DFT results

RbIn<sub>4</sub>As<sub>4</sub> (P-3m1)
functional: r²SCAN
cell volume: 271.3 Å³
number of formula units Z: 1
volume per atom: 30.14 Å³

HfNb<sub>2</sub>CN<sub>2</sub> (Immm)
functional: r²SCAN+SOC
cell volume V: 135.6 Å³
number of atoms in the cell: 12
volume per atom: 11.30 Å³

Ti2AgAl8 (P4/mmm)
functional: WC
cell volume: 181.4 Å³
number of formula units Z: 1

GaAlNP (Pmm2)
functional: GGA-PBEsol
cell volume (Z = 1): 60.29 Å³